According to DFT-PBEsol, a neutral Ag vacancy defect in Sc₃Rh₂Ag (P4/mmm, #123) (calculated in a cell of 24 atoms) has an electronic density of states near the Fermi level (within about 0.4 eV) of 0.690 states/eV per atom.

At the WC level, CoPt₄Zn (P4/mmm, #123) shows an electronic density of states near the Fermi level (within about 0.4 eV) of 0.815 states/eV per atom, a near-E_F spin polarization of -28.61 % and a maximum local spin moment of 2.011 μB.

At the HISS level, a neutral Mg vacancy defect in ordered Mg₀.₅Zn₀.₅TiPd₂ (R3̄m, #166) (calculated in a cell of 32 atoms) shows an electronic density of states near the Fermi level (within about 0.4 eV) of 0.593 states/eV per atom.

According to r2SCAN+rVV10, Sb2As2Te3 (Pm) (at 1.5 GPa) (remark: doubtful: the k-mesh, or the interpolation on it, may be too coarse) has an electronic density of states near the Fermi level (within about 0.4 eV) of 0.164 states/eV per atom.

At the HISS level, MAX-phase Ti₂AlN shows an electronic density of states near the Fermi level (within about 0.4 eV) of 0.317 states/eV per atom.

According to DFT-r2SCAN, ordered Cu₂Al₀.₅Ga₀.₅ (Pmmm, #47) has an electronic density of states near the Fermi level (within about 0.4 eV) of 0.227 states/eV per atom.

At the HISS level, Y6Zn3AlGa2 (Immm) (+2.4% uniaxial strain along [001]) shows an electronic density of states near the Fermi level (within about 0.4 eV) of 0.459 states/eV per atom, a strain energy per atom of 5.015 meV atom⁻¹ and a σ (uniaxial, tension positive) of 2.833 GPa.

At the LDA+U level, TbCu₄In (F4̄3m, #216) (remark: doubtful: the run may have ended in a false, metastable or unconverged electronic or spin state) shows an electronic density of states near the Fermi level (within about 0.4 eV) of 0.781 states/eV per atom, a near-E_F spin polarization of -84.10 % and a maximum local spin moment of 5.922 μB.

According to DFT-PBEsol, BaZnHgAlGe (C2, #5) has an electronic density of states near the Fermi level (within about 0.4 eV) of 0.324 states/eV per atom and an energy relative to the composition-weighted average of BaZn₂AlGe and BaHg₂AlGe in their Imm2 forms of -24.45 meV atom⁻¹.

At the DFT-r2SCAN level, a neutral Ni vacancy defect in Fe₂CoNi (Cm, #8) (calculated in a cell of 36 atoms) (remark: doubtful: the cells may differ in a second way, such as a distortion that only some of them made, so their differences needn't come from the stated change) shows an electronic density of states near the Fermi level (within about 0.4 eV) of 0.782 states/eV per atom, a near-E_F spin polarization of -63.81 % and a net spin magnetic moment per cell of 72.75 μB.

At the DFT-r2SCAN level, Ti₇NbMo₂Ni₂ (I4mm, #107) shows an electronic density of states near the Fermi level (within about 0.4 eV) of 1.243 states/eV per atom and an energy relative to the composition-weighted average of Ti₄MoNi and Nb₄MoNi in their P4/mmm forms of 6.054 meV atom⁻¹.

At the DFT-PBEsol level, CrB-type titanium monoboride shows an electronic density of states near the Fermi level (within about 0.4 eV) of 0.575 states/eV per atom.

At the DFT-PBEsol level, Nb₃Ir (Pm3̄n, #223) shows an electronic density of states near the Fermi level (within about 0.4 eV) of 0.763 states/eV per atom.

According to SG4, an Al atom occupying a Sn lattice site (next to 3 Ge and 1 Sn) in ordered Sn₀.₃₇₅Ge₀.₃₇₅Si₀.₂₅ (Pm, #6) (1-in-12 replacement) has an electronic density of states near the Fermi level (within about 0.4 eV) of 0.145 states/eV per atom.

At the r2SCAN+D3(BJ)-ATM level, a neutral Ga-on-Pt antisite defect in Ba₂Pt₆GaGe (R3̄m, #166) (calculated in a cell of 30 atoms) shows an electronic density of states near the Fermi level (within about 0.4 eV) of 0.378 states/eV per atom.

At the MVS level, NbPt₄Se₁₀ (C2/m, #12) shows an electronic density of states near the Fermi level (within about 0.4 eV) of 0.331 states/eV per atom.

According to DFT-PBEsol, Cd substituting for Ga in Sc2Ni4GaGe3 (P-4m2) (1 in 4) has an electronic density of states near the Fermi level (within about 0.4 eV) of 0.643 states/eV per atom.

According to r2SCAN+SOC, Re substituting for Ag in L12 Pt3Ag (Pm-3m) (1 in 8) has an electronic density of states near the Fermi level (within about 0.4 eV) of 0.892 states/eV per atom.

According to DFT-HSE06, YZr₂Pt₃ (P4/mmm, #123) has an electronic density of states near the Fermi level (within about 0.4 eV) of 0.537 states/eV per atom.

At the r2SCAN+SOC level, a neutral Pt interstitial in La₃RhPt₂Sn₃ (P31m, #157) (calculated in a cell of 27 atoms) shows an electronic density of states near the Fermi level (within about 0.4 eV) of 0.390 states/eV per atom.

According to DFT-HSE06, MgScAu2Si2 (P-6m2) has an electronic density of states near the Fermi level (within about 0.4 eV) of 0.252 states/eV per atom.

At the DFT-PBEsol level, Ta3FeCo7Sn (R3m) (at 12 GPa) shows an electronic density of states near the Fermi level (within about 0.4 eV) of 1.231 states/eV per atom, a near-E_F spin polarization of -17.88 % and a maximum local spin moment of 1.359 μB.

According to WC, ordered Mg₀.₅Cd₀.₅Zn₂Rh₄Sn (I4/mmm, #139) (same cell size and shape as MgCdRh₈Zn₄Ge₂) has an electronic density of states near the Fermi level (within about 0.4 eV) of 0.338 states/eV per atom.

At the DFT-PBEsol level, a neutral Al-on-Ga antisite defect in ordered Ga₀.₅Al₁.₅NAs (Pm, #6) (calculated in a cell of 32 atoms) shows an electronic density of states near the Fermi level (within about 0.4 eV) of 0.055 states/eV per atom.

According to DFT-HSE06, a neutral Cu-on-Al antisite defect (next to 4 Al, 6 Cu and 2 Zr) in ZrCu₇Al₅ (C2, #5) (calculated in a cell of 26 atoms) has an electronic density of states near the Fermi level (within about 0.4 eV) of 0.282 states/eV per atom.

According to DFT-HSE06, PtMg₂ (Fm3̄m, #225) (remark: doubtful) has an electronic density of states near the Fermi level (within about 0.4 eV) of 0.289 states/eV per atom.

According to SG4, Yb₄SiSe₃ (P2/c, #13) (remark: doubtful) has an electronic density of states near the Fermi level (within about 0.4 eV) of 0.555 states/eV per atom.

According to DFT-r2SCAN, Sc₅FeSe₆ (P3̄1m, #162) (remark: not the ground state) has an electronic density of states near the Fermi level (within about 0.4 eV) of 0.596 states/eV per atom, a near-E_F spin polarization of -23.64 %, a Voigt–Reuss–Hill shear modulus of 40.71 GPa, a VRH-averaged elastic modulus E of 102.6 GPa, an elastic constant C11 of 105.8 GPa and an elastic constant C12 of 24.27 GPa.

According to DFT-HSE06, NiYSe (Amm2) has an electronic density of states near the Fermi level (within about 0.4 eV) of 0.402 states/eV per atom, a Voigt–Reuss–Hill shear modulus of 61.58 GPa, a VRH-averaged elastic modulus E of 156.2 GPa, a highest Gamma-point phonon wavenumber of the calculated cell of 275.6 cm^-1, a ν_VRH of 0.269 and a longitudinal sound speed in the polycrystalline material of 5.272 km/s.

At the DFT-PBEsol level, a neutral Y vacancy defect in YGa₂Sb (P4/mmm, #123) (calculated in a cell of 32 atoms) shows an electronic density of states near the Fermi level (within about 0.4 eV) of 0.446 states/eV per atom.

According to r2SCAN+rVV10, a neutral Ni vacancy defect in MgNi₂O₄ (Cmcm, #63) (calculated in a cell of 42 atoms) has an electronic density of states near the Fermi level (within about 0.4 eV) of 0.223 states/eV per atom, a net spin magnetic moment per cell of 8 μB and a maximum local spin moment of 1.141 μB.

At the DFT-PBEsol level, Mo2CoNi (Pmm2) shows an electronic density of states near the Fermi level (within about 0.4 eV) of 0.866 states/eV per atom, a Voigt–Reuss–Hill shear modulus of 100.3 GPa, a VRH-averaged elastic modulus E of 268.2 GPa, a ν_VRH of 0.338, a longitudinal sound speed in the polycrystalline material of 6.326 km/s and a v_t (polycrystal) of 3.133 km/s.